Simulation summary

[r2SCAN with HSE06 band edges] diamond (C), substitutional Ga (Ga_C) (remark: further charges may be stable): no. of unpaired electrons for defect charge 0 = 1, no. of unpaired electrons for defect charge -1 = 0.00
[r2SCAN with HSE06 band edges] Zr₃Ca₂O₈ [C2/m], Ca vacancy (V_Ca) (remark: further charges may be stable): no. of unpaired electrons for defect charge +3 = 1, no. of unpaired electrons for defect charge -1 = 1, no. of unpaired electrons for defect charge -2 = 0.00
[r2SCAN with HSE06 band edges] GaBaF₅ [P2₁2₁2₁], O replacing F (O_F), site 4a: 0.02 0.86 0.0: no. of unpaired electrons for defect charge +3 = 0.00, no. of unpaired electrons for defect charge +2 = 1, no. of unpaired electrons for defect charge 0 = 1, no. of unpaired electrons for defect charge -1 = 0.00
[r2SCAN with HSE06 band edges] double perovskite Ca₂NaIO₆, Ca vacancy (V_Ca): no. of unpaired electrons for defect charge +3 = 1, no. of unpaired electrons for defect charge +2 = 0.00, no. of unpaired electrons for defect charge +1 = 1, no. of unpaired electrons for defect charge 0 = 0.00, no. of unpaired electrons for defect charge -1 = 1, no. of unpaired electrons for defect charge -2 = 0.00